Computed values

| crystal | symmetry | functional | mass density [g cm⁻³] | energy relative to the most stable decomposition products [meV per atom] | E_coh [eV/atom] |
|---|---|---|---|---|---|
| Ba1 Pd1 S2 | Cmcm, No. 63 | r²SCAN | 4.94 | 5 | 4.45 |